GeMg2N4Sn (I-42m) by r2SCAN meta-GGA => volume of the conventional unit cell 203.4 Å³, number of atoms in the cell 16
AgBiOSe (P4/nmm) by HSE06 hybrid DFT => volume of the conventional unit cell 151.6 Å³, number of formula units Z 2
AlGa3N3P (Cm) by SevenNet-0 (machine-learned potential) => volume of the conventional unit cell (16 atoms) 217.3 Å³
B3Ga2Hf5 (R-3m) by MACE-MPA-0 (machine-learned potential) => volume of the conventional unit cell (hexagonal axes) 507.1 Å³, number of formula units Z 3
Cd4MgS3Se3Zn (Pm) by DFT-LDA => volume of the conventional unit cell (Z = 1) 291.6 Å³
CrHfP (P-62m) by r2SCAN meta-GGA => volume of the conventional unit cell 132.8 Å³, number of atoms in the cell 9
Hf4SiP (I422) by r2SCAN meta-GGA => volume of the conventional unit cell (12 atoms) 216.4 Å³
Ba2IN (R3m) by r²SCAN+rVV10 => volume of the conventional unit cell (hexagonal axes, Z = 3) 371.6 Å³
ilmenite-type manganese titanate by HSE06 hybrid DFT => volume of the conventional unit cell (hexagonal axes, 30 atoms) 324.6 Å³
AlN7Sc3Y3 (R3m) by PET-OMat-S (machine-learned potential) => volume of the conventional unit cell (hexagonal axes, 42 atoms) 522.4 Å³
MgPbSe3Sn (I4mm) by BEEF-vdW => volume of the conventional unit cell (12 atoms) 331.9 Å³
Ba2MgZn (Imm2) by DFT-LDA => volume of the conventional unit cell 250.1 Å³, number of formula units Z 2, volume per atom 31.26 Å³
Cl7H3NSb (P1) by r²SCAN+D4 => volume of the conventional unit cell (Z = 1) 256.3 Å³
AlSbO4 (P2/c) by CHGNet 0.3.0 (machine-learned potential) => volume of the conventional unit cell 124.0 Å³, number of formula units Z 2
Pb2STe (R-3m) by DFT (PBEsol) => volume of the conventional unit cell (hexagonal axes, 12 atoms) 351.7 Å³
AtH4N (Imm2) by DFT (PBEsol) => volume of the conventional unit cell (Z = 2) 202.7 Å³